Calculated properties

Sc₂ZrN₃ (scandium zirconium nitride) in P-3m1, substitutional Mo impurity at the Zr site (Mo_Zr), 1 out of 4 by PET-MAD-S 1.6 (machine-learned potential) -> energy of substitution 3.16 eV
PdTe (palladium telluride) in R3m, spin-orbit: if heavy by the Boltzmann equation for a metal (on r2SCAN's electron-phonon coupling, with PBEsol's spin-orbit correction) -> phonon contribution to the electrical resistivity at 300 K at the r2SCAN level, with any spin-orbit coupling (SOC) correction included 34.93 μΩ cm, r2SCAN electron-phonon resistivity at 300 K in the lowest-resistivity direction, including any SOC correction 17.76 μΩ cm, resistivity anisotropy ρ_max/ρ_min (r2SCAN, with any spin-orbit correction) 3.81, r2SCAN electron mean free path at 300 K, including any spin-orbit correction 6.4 nm, Drude scattering time τ at 300 K 10.6 fs, line resistivity at 8 nm linewidth and 300 K (square cross-section, r2SCAN with any spin-orbit coupling correction) 26.4 μΩ cm
Ti₃W intermetallic in Immm by DFT-PBEsol -> aggregate shear-wave velocity VS 2.450 km/s, θD from elastic constants 323.9 K
Sc₆MoO₁₂ (scandium molybdenum oxide) in R-3 by DFT-r2SCAN -> EFG tensor eigenvalue Vzz for Sc -5.56 ×10²¹ V/m², asymmetry parameter η of the Sc EFG tensor 0.53, magnitude of e²qQ/h at the Sc site 29.6 MHz, Sc NQR frequency ν_NQR (highest line) 6.15 MHz, EFG tensor eigenvalue Vzz for Mo 4.95 ×10²¹ V/m², asymmetry parameter η of the Mo EFG tensor 0.00
Ta₂O₅ (tantalum oxide) in Cmmm, substitutional Er impurity at the Ta site (Er_Ta), 1 out of 12 by MS1 (remark: doubtful: it includes the strain energy of another functional's geometry) -> energy of substitution 3.02 eV
Au₂Sn intermetallic in I4/mmm by DFT-r2SCAN -> reflectivity for light of wavelength 450 nm 66 %, reflectivity for light of wavelength 550 nm 69 %, reflectivity for light of wavelength 633 nm 71 %, reflectivity for light of wavelength 650 nm 71 %
amorphous La₁₈.₁₈Si₁₈.₁₈O₆₃.₆₄, interstitial H (Hᵢ), avg. over sites by DFT-HSE06 (remark: this method failed its lab check; a learned potential made the glass) -> (+/0) level relative to the valence band maximum 5.11 eV, (+/0) level's depth below the conduction band minimum 0.72 eV, (0/-) level relative to the valence band maximum 2.43 eV, (0/-) level's depth below the conduction band minimum 3.40 eV, (+/-) level relative to the valence band maximum 3.77 eV, (+/-) level's depth below the conduction band minimum 2.06 eV
AlVO₄ (aluminum vanadium oxide) in C2/m by DFT-r2SCAN -> linear pressure coefficient of Eg -4.3 meV/GPa, theoretical V(dE_g/dV) 0.73 eV, theoretical volume deformation potential of the minimum direct band gap 0.39 eV, B 169 GPa
ScInSe3 in Cmc21 by DFT-HSE06 -> high-frequency dielectric constant ε∞ 7.53, optical index n 2.74, birefringence δ 0.520, below-gap reflectance 0.217, electronic part of the polarisability (αel) 20.9 Å³ per formula unit
SrCu2Ga in P63/mmc by DFT-r2SCAN -> ωp 5.69 eV, rms electron group velocity at EF 8.03 ×10⁵ m/s, ρ·λ 13.4 ×10⁻¹⁶ Ω m², smallest intraband plasma frequency 2.38 eV, largest principal plasma frequency 6.76 eV, resistivity scaling figure of merit ρλ for the best axis 9.85 ×10⁻¹⁶ Ω m²
LaIrSiP in P4/nmm by DFT-r2SCAN (remark: metallic, and in good metals electrons carry most of the heat) -> Wiedemann–Franz electronic thermal conductivity at 300 K 17 W/(m K), Pugh's ductility index (B/G) 1.68, speed of longitudinal sound waves 5.04 km/s, speed of sound (transverse waves) 2.90 km/s, average acoustic velocity 3.22 km/s, Debye temperature (ΘD) 354 K, κ_min 0.82 W/(m K)
Cu₂SiTe₃ (021) in Cc, Te-terminated, with Cu, Te and Si beneath, from the bulk band edges by DFT-HSE06 -> VBM depth below vacuum 4.54 eV
Al(100)/h-BN monolayer by r2SCAN+rVV10 -> unrelaxed work of separation W_sep 0.268 J/m2, interface distance d 3.699 angstrom, contact work function 4.365 eV, shift of the vacuum level caused by the 2D overlayer -0.387 eV
Ti₃VC₃ (titanium vanadium carbide) in Cmcm, (010) face, Ti-terminated, with Ti₂C₃ beneath by DFT-r2SCAN -> outward displacement of the outermost Ti atoms relative to the slab centre -0.04 angstrom
La₂PtSi₂ (lanthanum platinum silicide) in C2/m by DFT-r2SCAN -> theoretical fundamental gap including spin–orbit effects 0.00 eV
Ba₂Cu₂SbO₆ in C2/m by DFT-r2SCAN -> mean-field transition temperature TMF 91 K, Weiss temperature θW 91 K, energy width of the spin-wave spectrum 184 meV
Ca₂Sn₂Bi₃ intermetallic in C2/m by r2SCAN+rVV10 -> elastic stiffness constant C11 53.5 GPa, elastic stiffness constant C12 34.8 GPa, elastic stiffness constant C13 27.4 GPa, elastic stiffness constant C22 63.4 GPa, elastic stiffness constant C23 25.4 GPa, elastic stiffness constant C33 57.5 GPa
amorphous Si₀.₇Y₀.₂₅Al₀.₀₅O₁.₂₁₂N₀.₄₂₆ by a learned potential -> mass density 3.319 g/cm3, total atomic number density 76.827 atoms/nm³, cation coordination number (average) 4.633
Ba4AgAuO6 in Cmcm, holes by r2SCAN with spin–orbit coupling -> maximum PF/τ at 300 K 7.9 ×10¹⁰ W/(m K² s), maximum PF/τ at 600 K 17 ×10¹⁰ W/(m K² s), maximum PF/τ at 900 K 21 ×10¹⁰ W/(m K² s)
Ca₄MgIn₃ intermetallic in R-3m, substitutional Si impurity at the In site (Si_In) (14-fold site), 1 out of 12 by HSEsol -> DOS within ~0.4 eV of EF 0.358 states/eV per atom
AgCu2Al in Pmmn by vdW-DF-C09 -> DOS within ~0.2 eV of EF 0.326 states/eV per atom
3R-WSe₂ by r2SCAN with spin–orbit coupling (remark: The undoped crystal's own electrons and holes change the coefficient by 10 μV/K or more up to 10¹⁸ per cm³ at 900 K, and the second set's often at heavier doping and lower temperature too. Those values hang on the gap, and on giving electrons and holes the same relaxation time. r2SCAN usually makes a gap too narrow. HSE06 gives these bands a gap of 1.36 eV) -> intrinsic Saa(600 K) -118 μV/K, intrinsic Saa(900 K) -54 μV/K, Seebeck tensor component Scc at 600 K without doping -350 μV/K, Seebeck tensor component Scc at 900 K without doping -281 μV/K
Cd₄Se₃Te in Cm by DFT-r2SCAN -> E_form -0.70 eV per atom
La₃Pt₄Sn₄ intermetallic in Immm by DFT-r2SCAN (remark: metallic, and in good metals electrons carry most of the heat) -> Pugh's ductility index (B/G) 2.72, speed of longitudinal sound waves 3.81 km/s, speed of sound (transverse waves) 1.89 km/s, average acoustic velocity 2.12 km/s, Debye temperature (ΘD) 222 K, κ_min 0.52 W/(m K)